C22H10Cl4N2 (space group P-1) / DD-RSH-CAM / calculated band-gap energy: 3.13 eV
Sc2S2Te (space group Immm, No. 71), (0 1 0) surface plane, 10.1 Å thick film / DFT-HSE06 / calculated band-gap energy: 2.12 eV
LiLa2AuO2S2 (space group P-4m2, No. 115) / GW (G0W0 from HSE06) / calculated band-gap energy: 2.83 eV
NiGeO3 (space group R-3) / r²SCAN+U / calculated band-gap energy: 3.70 eV
La6Ga2ON (space group Fm-3m, No. 225) / r²SCAN+rVV10 / calculated band-gap energy: 0.00 eV
Mg3AsP (space group R-3, No. 148) / HSE06+D3 / calculated band-gap energy: 1.44 eV
HfZrN2I2 (space group Pmm2, No. 25) / DFT-HSE06 / calculated band-gap energy: 2.38 eV
Zr4HfAlN6 (space group C2/m, No. 12), +1% biaxial strain parallel to (001) / HISS / calculated band-gap energy: 0.00 eV
Fr2KBr3 (space group P-3m1, No. 164) / DFT-r2SCAN / calculated band-gap energy: 4.47 eV
Ag3RuCl8 (space group R-3m, No. 166) / DFT-HSE06 / calculated band-gap energy: 0.07 eV
ZrNb2N (space group P4/nmm, No. 129), (1 0 0) surface plane, 8.2 Å thick film / DFT-HSE06 / calculated band-gap energy: 0.00 eV
NiHfTe2 (space group Cmce, No. 64) / DFT-HSE06 / calculated band-gap energy: 0.00 eV